Calculated properties

1. Sn3GeO6 (R3): r2SCAN+rVV10 unit-cell volume (hexagonal axes) 479.6 Å³, number of formula units Z 3, volume per atom 15.99 Å³
2. CdZnSi2O6 (R3): PBEsol volume of the conventional unit cell (hexagonal axes) 293.8 Å³, number of atoms in the cell 30
3. Sr<sub>2</sub>IrCd<sub>2</sub> (C2/m, No. 12): HSE06 cell volume V (20 atoms) 580.3 Å³, volume per atom 29.02 Å³
4. W<sub>2</sub>SiS<sub>6</sub> (P2, No. 3): r2SCAN+rVV10 unit cell volume 410.6 Å³, number of formula units Z 2, volume per atom 22.81 Å³
5. Ba<sub>12</sub>SrAu<sub>5</sub> (Immm, No. 71): r²SCAN volume of the conventional unit cell (Z = 2) 1706 Å³
6. Li2SbOF5 (P31): PBE unit cell volume 312.7 Å³, number of atoms in the cell 27
7. SnMoTe<sub>4</sub> (P2/m, No. 10): r2SCAN+rVV10 unit cell volume (Z = 1) 174.1 Å³
8. MgSc<sub>2</sub>Ni (P4/mmm, No. 123): MACE-MPA-0 (machine-learned potential) cell volume 79.15 Å³, number of atoms in the cell 4, volume per atom 19.79 Å³
9. high-pressure cubic PdF<sub>2</sub>: r²SCAN volume of the unit cell 151.6 Å³, number of atoms in the cell 12
10. SrNiO<sub>3</sub> (P6<sub>3</sub>mc, No. 186): r2SCAN+rVV10 volume of the conventional unit cell (10 atoms) 117.4 Å³, volume per atom 11.74 Å³
11. CdO (Pm-3n): PBEsol unit cell volume 239.7 Å³, number of atoms in the cell 12
12. Zn16Si15CAs16P16 (C2): r2SCANh conventional cell volume (Z = 2) 2531 Å³
13. KNaAlGaTe<sub>4</sub> (I222, No. 23): PBE volume of the unit cell (16 atoms) 508.4 Å³
14. Li<sub>2</sub>TaNbO<sub>6</sub> (Amm2, No. 38): PBE volume of the conventional unit cell 287.4 Å³, number of atoms in the cell 20, volume per atom 14.37 Å³
15. Ag2TeS (Cmc21): AM05 unit-cell volume (16 atoms) 379.7 Å³
16. SrZnGe<sub>2</sub> (P2<sub>1</sub>/m, No. 11): r2SCAN+rVV10 conventional cell volume (Z = 2) 172.9 Å³
17. LuRu<sub>2</sub>BP (Cmcm, No. 63): LDA unit cell volume (Z = 4) 283.1 Å³
18. SnO<sub>2</sub> (P3<sub>1</sub>21, No. 152): HSE06 cell volume V 165.6 Å³, number of atoms in the cell 9, volume per atom 18.40 Å³
19. Na8Pd9Pb3 (R-3m): PBE unit cell volume (hexagonal axes) 1282 Å³, number of formula units Z 3
20. RbLaMgSe<sub>3</sub> (Cmcm, No. 63): r2SCAN+rVV10 volume of the unit cell 763.0 Å³, number of formula units Z 4
21. RbTlBi<sub>2</sub>Se<sub>4</sub> (R-3m, No. 166): r2SCAN+rVV10 cell volume V (hexagonal axes) 735.1 Å³, number of formula units Z 3
22. Cu3Ag (Pmma): r²SCAN unit cell volume 103.5 Å³, number of atoms in the cell 8
23. Ba<sub>2</sub>Ca<sub>2</sub>Ag<sub>4</sub>Te<sub>3</sub>SF<sub>4</sub> (I4mm, No. 107): PBEsol unit cell volume (32 atoms) 678.1 Å³
24. terbium iron garnet (Tb<sub>3</sub>Fe<sub>5</sub>O<sub>12</sub>): revTPSS unit-cell volume 1891 Å³, number of formula units Z 8, volume per atom 11.82 Å³